Computed values

| Crystal | Symmetry | Method | Unit cell volume [Å³] | Number of formula units Z |
|---|---|---|---|---|
| RbTlGeSe2S | C2/m | r2SCAN+rVV10 | 726.0 | 4 |
| Fe$_{5}$Mn$_{4}$ | I4/mmm | DFT-r2SCAN | 226.3 | 2 |
| NbTaW$_{2}$ | Fm$\bar{3}$m | DFT-r2SCAN | 268.8 | 4 |
| NbRuMo4 | P3m1 | BEEF-vdW | 95.56 | 1 |